DFT results

BiPd9Sb2 [P4/mmm] by DFT (r2SCAN) → maximum ρλ over the transport axes 12.1 ×10⁻¹⁶ Ω m²
CdO2S2Zn3 [C2] by DFT-PBEsol (remark: doubtful) → ε_s 11.2